Task: estimate the LDA result for ScNbO4 (P-4m2).
Answer: volume of the unit cell (Z = 1) 60.15 Å³

Q: What does optB86b-vdW give for Ge2Sb2Se5 (P-3m1, no. 164)?
A: The volume of the unit cell (Z = 1) is 227.8 Å³.

Q: What does r2SCAN+U give for RbSr7Cu4As7O32S (Pm, no. 6)?
A: The volume of the unit cell is 811.2 Å³ and the number of atoms in the cell is 52.

Q: What does r2SCAN give for ordered Hf0.5Ti0.5C (P4/mmm, no. 123)?
A: The volume of the unit cell is 45.61 Å³, the number of atoms in the cell is 4 and the volume per atom is 11.40 Å³.

Q: What does r2SCAN give for Li2SiAs2 (Fdd2, no. 43)?
A: The volume of the unit cell is 775.6 Å³ and the number of formula units Z is 8.

Q: What does PBEsol give for ordered Ba2As0.5P0.5 (P4/mmm, no. 123)?
A: The volume of the unit cell is 222.2 Å³ and the number of atoms in the cell is 6.

Task: estimate the r2SCAN+rVV10 result for copper vanadium selenide (CuV2Se6) (C2/m, no. 12).
Answer: volume of the unit cell 365.6 Å³ and number of atoms in the cell 18

Task: estimate the r2SCAN result for thallium gallium phosphide (Tl3GaP4) (Pm, no. 6).
Answer: volume of the unit cell 204.5 Å³ and number of atoms in the cell 8

Q: What does r2SCAN+rVV10 give for La2Se5 (Cmcm)?
A: The volume of the unit cell (28 atoms) is 715.1 Å³.

Q: What does HSE06 give for Ti2Tb2O5S2 (I4/mmm, no. 139)?
A: The volume of the unit cell (Z = 2) is 324.7 Å³.

Task: estimate the PBE result for Hg3Cd3SSe5 (P3m1, no. 156).
Answer: volume of the unit cell 355.1 Å³, number of formula units Z 1 and volume per atom 29.59 Å³

Task: estimate the PBE+SOC result for cubic GeTe.
Answer: volume of the unit cell 220.7 Å³ and number of atoms in the cell 8

Q: What does PBE give for the Y-Fe-In compound Y2FeIn (P6_3cm, no. 185)?
A: The volume of the unit cell (24 atoms) is 555.4 Å³ and the volume per atom is 23.14 Å³.

Task: estimate the PBE+U result for AgCrAs2O7 (C2).
Answer: volume of the unit cell 286.2 Å³, number of atoms in the cell 22 and volume per atom 13.01 Å³

Q: What does PBEsol give for Al2TeSe2 (P1, no. 1)?
A: The volume of the unit cell is 268.9 Å³ and the number of formula units Z is 2.

Task: estimate the MACE-MPA-0 (machine-learned potential) result for diamond-cubic Ge (Fd-3m, no. 227).
Answer: volume of the unit cell 187.1 Å³, number of atoms in the cell 8 and volume per atom 23.38 Å³

Q: What does PET-OMat-S (machine-learned potential) give for L12 Pd3Ti?
A: The volume of the unit cell is 60.35 Å³, the number of atoms in the cell is 4 and the volume per atom is 15.09 Å³.

Q: What does PET-OMat-S (machine-learned potential) give for the Fe-Ru-Ga compound FeRuGa (Pm, no. 6)?
A: The volume of the unit cell is 79.89 Å³, the number of atoms in the cell is 6 and the volume per atom is 13.32 Å³.

Q: What does r2SCAN give for MoCo2 (P63/mmc)?
A: The volume of the unit cell (12 atoms) is 140.2 Å³.

Task: estimate the r2SCAN+rVV10 result for barium bismuth niobium oxide (Ba2BiNbO6) (R-3, no. 148).
Answer: volume of the unit cell (hexagonal axes) 468.6 Å³ and number of atoms in the cell 30

Q: What does r2SCAN give for AcLaLi4Cs2As4 (C2/m, no. 12)?
A: The volume of the unit cell is 676.5 Å³ and the number of atoms in the cell is 24.

Q: What does r2SCAN give for strontium boride (SrB6) (Pm-3m, no. 221)?
A: The volume of the unit cell is 73.54 Å³ and the number of formula units Z is 1.

Task: estimate the HSE06 result for LaCuOTe (P4/nmm).
Answer: volume of the unit cell (8 atoms) 164.3 Å³

Task: estimate the vdW-DF result for the Ba-Ir compound BaIr (R-3m, no. 166) (remark: doubtful).
Answer: volume of the unit cell (hexagonal axes, 12 atoms) 437.4 Å³

Task: estimate the LDA result for MgCd2ZnSe4 (Cm).
Answer: volume of the unit cell 410.5 Å³ and number of atoms in the cell 16

Q: What does r2SCAN+rVV10 give for the Nb-V-Mo compound NbVMo3 (Cmcm, no. 63)?
A: The volume of the unit cell is 308.0 Å³, the number of atoms in the cell is 20 and the volume per atom is 15.40 Å³.

Q: What does optB86b-vdW give for the Ta-Os-Ru compound Ta12OsRu3 (I4/mmm, no. 139)?
A: The volume of the unit cell is 537.9 Å³ and the number of formula units Z is 2.

Task: estimate the EAM (force field) result for the Co-Pt-Cu compound Co2PtCu (Pmmm, no. 47).
Answer: volume of the unit cell 47.68 Å³ and number of atoms in the cell 4

Q: What does r2SCAN+rVV10 give for sodium lanthanum scandium telluride (Na2LaScTe4) (P2/m, no. 10)?
A: The volume of the unit cell (8 atoms) is 251.4 Å³.

Q: What does r2SCAN+rVV10 give for copper aluminum telluride (CuAl5Te8) (C2, no. 5)?
A: The volume of the unit cell (Z = 2) is 845.3 Å³.

Task: estimate the r2SCAN result for ScYLiNaSeS3 (R3m, no. 160).
Answer: volume of the unit cell (hexagonal axes) 502.8 Å³, number of atoms in the cell 24 and volume per atom 20.95 Å³

Q: What does HSE06 give for columbite-type V2NiO6 (Pbcn, no. 60)?
A: The volume of the unit cell (36 atoms) is 353.2 Å³.